Simulation summary

According to r2SCAN+U, LiMnNp2O8 (space group Cmmm) has a field gradient Vzz (Li) of -0.186 ×10²¹ V/m², a field gradient's asymmetry (Li) of 0.40, a quadrupole coupling size (Li) of 0.180 MHz, a highest NQR line (Li) of 0.092 MHz, a field gradient Vzz (Mn) of 0.87 ×10²¹ V/m² and a field gradient's asymmetry (Mn) of 0.29. At the r2SCAN+rVV10 level, Y4Bi3Sb (space group P2/c) shows a nearest neighbours (Y–Sb) of 3.11 Å and a nearest neighbours (Y–Bi) of 3.13 Å. At the r²SCAN level, In3Se2S2 (space group C2/m) shows an energy of formation of -0.65 eV per atom. At the r2SCAN+rVV10 level, SrCd3Cl8 (space group R-3m) shows an energy of formation of -1.76 eV per atom. According to r²SCAN, Sc4GeTe3 (space group Cmmm) has a mean linear thermal expansion (100 K) of 8.6 ppm/K, a mean linear thermal expansion (200 K) of 11.8 ppm/K, a mean linear thermal expansion (300 K) of 12.6 ppm/K, a mean linear thermal expansion (400 K) of 13.0 ppm/K, a mean linear thermal expansion (500 K) of 13.2 ppm/K and a mean linear thermal expansion (700 K) of 13.4 ppm/K. According to r2SCAN+rVV10, C14H20N6NiS4 (space group P-1) has a hole mass (at 2° from a) of 6.2 m_e. At the HSE06 level, CuBe2GaSe4 (space group I-42m) shows a calculated least direct gap of 2.82 eV, a density of 4.98 g/cm³ and an energy above competing phases of 29 meV/atom. According to r²SCAN, Ca7Si3O (space group Cmcm) has a bulk modulus of 43 GPa. At the BEEF-vdW level, Ag4Al2Ga (space group Pm) (remark: doubtful: it includes the strain energy of another functional's geometry) shows an energy of mixing from Ag4Al3 and Ag4Ga3 in the R3m structure of 5.751 meV/atom. According to r2SCAN+rVV10, zinc-blende GeSi(100) (remark: may be polar) has a surface energy of 1.47 J/m². At the HSE06 level, TaRhSi (space group Pnma) shows a calculated band gap of 0.00 eV. According to r²SCAN, Au6SnSb (space group I4/mmm) has an interband ε2 (0.5 eV) of 99, an interband ε2 (0.75 eV) of 78, an interband ε2 (1 eV) of 47, an interband ε2 (1.25 eV) of 45, an interband ε2 (1.5 eV) of 34 and an interband ε2 (2 eV) of 23. According to r²SCAN, CdZnSeS (space group P3m1) (remark: without LO-TO splitting) has a top optical phonon of 278 cm⁻¹. At the r²SCAN level, NiCu3 (space group Cmmm) shows a mean Bader charge (Ni) of -0.08 e and a mean Bader charge (Cu) of 0.03 e. At the r²SCAN level, PdPt2Ag4 (space group R-3m) shows a states at Fermi level with spin-orbit coupling of 0.42 per eV per atom. At the r²SCAN level, Lu3AlO6 (space group R-3) (at a temperature of 600 K) shows a cubic forces at classical thermal displacements percent of harmonic of 19, a four phonon percent of heat carrying phonons scattering of 4 and a tunnelling percent of conductivity of 12.